compound & space group & theory & remark & result \\
\hline
Nb2Cu3Ag & R-3m & PET-OMat-S (machine-learned potential) & - & volume of the unit cell (hexagonal axes, 18 atoms) 269.4 Å³ \\
Ga2Al4AsSb5 & P3m1 & optB88-vdW & - & volume of the unit cell 350.8 Å³; number of atoms in the cell 12 \\
orthorhombic Ba5Se4Te & #71 & AM05 & - & volume of the unit cell 744.9 Å³; number of formula units Z 2 \\
monoclinic Mg4MnNbN6 & #5 & r2SCAN & - & volume of the unit cell 238.6 Å³; number of formula units Z 2 \\
rhombohedral KSc2HfTaN5 & #160 & r2SCAN+rVV10 & - & volume of the unit cell (hexagonal axes) 369.6 Å³; number of formula units Z 3 \\
GaAs & - & PBE & - & volume of the unit cell (Z = 4) 189.9 Å³; volume per atom 23.73 Å³ \\
Co4Si & I4/m & HSE06 & - & volume of the unit cell 114.4 Å³; number of atoms in the cell 10; volume per atom 11.44 Å³ \\
orthorhombic BaMgInGa2 & #22 & PBEsol & - & volume of the unit cell 1481 Å³; number of formula units Z 12 \\
orthorhombic ordered EuSe0.5Te0.5 & #59 & PBEsol & doubtful & volume of the unit cell (8 atoms) 236.6 Å³ \\
monoclinic Zn2HfSnN4 & #7 & r2SCAN & - & volume of the unit cell (16 atoms) 215.2 Å³ \\
tetragonal La2Y2Ge2O & #139 & SevenNet-l3i5 (machine-learned potential) & - & volume of the unit cell (14 atoms) 343.0 Å³ \\
trigonal Ti2CrN & #164 & PET-OMat-S (machine-learned potential) & - & volume of the unit cell 100.0 Å³; number of formula units Z 2; volume per atom 12.51 Å³ \\